First-principles data

With HSE06, we obtain for CsRuH2Cl8 (C2/m) a calculated least direct gap of 1.72 eV.
Calculations on HfTi2TaN4 (I4/mmm) with r2SCAN with the coupling to phonons yield a Sommerfeld coefficient γ in r2SCAN of 21.27 mJ/(mol K²).
With LDA, we obtain for InAsO4 (C2221) (remark: doubtful) a hole mass (harmonic mean over directions) of 4.889 m_e.
With LDA (VWN), we obtain for AuF2 (Cmce) a calculated band gap of 0.00 eV.
With r2SCAN, we obtain for Zr2Ti2C3 (C2/m) a states at the Fermi level per eV per atom of its element (Zr 4d) of 0.46, a states at the Fermi level per eV per atom of its element (Ti 3d) of 0.68 and a states at the Fermi level per eV per atom of its element (C 2p) of 0.076.
With r2SCAN, we obtain for ZrMo3 (P4/mmm) a states at the Fermi level of 0.72 per eV per atom.
Calculations on Sr2Pt3AgBi4 (P-4m2) with r2SCAN+rVV10 yield a plasma frequency of 3.71 eV, a rms Fermi velocity of 6.29 ×10⁵ m/s, a resistivity times mean free path of 23.4 ×10⁻¹⁶ Ω m², a lowest plasma frequency of 2.86 eV, a highest plasma frequency of 4.07 eV and a resistivity times mean free path along best axis of 20.0 ×10⁻¹⁶ Ω m².
With r2SCAN+rVV10 shifted to the HSE06 gap, we obtain for C10H14O5 (P-1) a refractive index at long wavelengths of 1.64, an electronic permittivity of 2.70, a refractive index at 589 nm of 1.67, a birefringence at long wavelengths of 0.292, a birefringence at 589 nm of 0.323 and a Abbe number of 34.